Computed values

formula  space group  method  V/N [Å3/atom]
strontium iridium platinum silicide (Sr2IrPtSi2)  P-4m2  mBEEF  24.7